First-principles data

Task: estimate the GGA-PBEsol result for NaMnTiF₆ (No. 149) (remark: the magnetic order is undecided).
Answer: net spin moment 0.00 μB/atom